Mg3BeC2 in Pn-3m, cubic by DFT-PBEsol => volume of the unit cell 140.9 Å³, number of formula units Z 2, volume per atom 11.74 Å³